Computed values

crystal  space group  functional  result
AuCuPd2V6  Amm2  r²SCAN+SOC  volume of the conventional unit cell 276.1 Å³; number of atoms in the cell 20
ordered Mg0.875Zn0.125  Fm-3m  PET-MAD-S 1.6 (machine-learned potential)  volume of the conventional unit cell (32 atoms) 688.3 Å³
NbO4Sc  C2/m  DFT-r2SCAN  volume of the conventional unit cell (Z = 4) 330.3 Å³
ZrTaMo2Ge2  P4mm  r²SCAN-L  volume of the conventional unit cell (Z = 1) 102.0 Å³; volume per atom 17.00 Å³
β-SnTe  -  DFT-PBEsol  volume of the conventional unit cell (Z = 4) 248.9 Å³
β-Cu2HgI4  -  DFT-r2SCAN  volume of the conventional unit cell 467.7 Å³; number of atoms in the cell 14
NaMgLa2  Pmm2  r²SCAN+SOC  volume of the conventional unit cell 131.3 Å³; number of formula units Z 1
GaS  I4/mcm  PET-OMAD-S (machine-learned potential)  volume of the conventional unit cell 318.6 Å³; number of atoms in the cell 16
As2CdSi  P-4m2  DFT-r2SCAN  volume of the conventional unit cell (Z = 1) 96.08 Å³; volume per atom 24.02 Å³
AsClCo2O4  P21/m  DFT-r2SCAN  volume of the conventional unit cell (16 atoms) 222.6 Å³
Cl6CsInLiRb  F-43m  DFT (LDA)  volume of the conventional unit cell 972.2 Å³; number of atoms in the cell 40
ordered Mg0.5Zn0.5O  Pmc21  DFT-PBE  volume of the conventional unit cell 98.18 Å³; number of atoms in the cell 8